DFT results

r²SCAN+rVV10 gives Rb$_{2}$KNpCl$_{6}$ (P2$_{1}$/c) a closest Np–Cl contact distance of 2.73 Å, a closest K–Cl contact distance of 3.02 Å and a closest Rb–Cl contact distance of 3.24 Å.
r²SCAN+rVV10, from the optical spectrum gives Pb$_{3}$Sn (P-4m2) a Drude plasma frequency of 3.05 eV.
r²SCAN predicts that an isolated Si impurity in TiP-type ZrP (remark: it replaces P; with a chemical potential of -2.41 eV for the replaced atom) has a dissolution energy from the elemental solute of -0.72 eV.
r²SCAN predicts that Y$_{2}$Ir$_{3}$Ge (R-3m) has a density of states at the Fermi level with spin-orbit coupling of 0.63 per eV per atom.
r²SCAN gives CsIrTaO$_{6}$ (Imma) a closest Ir–O contact distance of 1.91 Å, a closest Ta–O contact distance of 1.96 Å and a closest Cs–O contact distance of 3.22 Å.
HSE06 gives the (010) surface of La3BiSe6 (Cmc21) (ending in 3 Se over Bi, from the bulk band edges) a surface electron affinity χ of 4.41 eV.
r²SCAN+rVV10 with HSE06 band edges gives F vacancy in C22H8F8 (P-1) (site 2i at 0.49 0.99 0.35, in the growth that favours it most) a formation energy (charge 0, Fermi level at VBM) of 1.81 eV and a formation energy (charge -1, Fermi level at VBM) of 3.42 eV.
r²SCAN gives HoHTe (P-6m2) (remark: 4f levels left out) a ΔE$_{hull}$ of 0.0 meV/atom, a ρ of 8.49 g/cc and a formation energy with SOC of -1.321 eV/atom.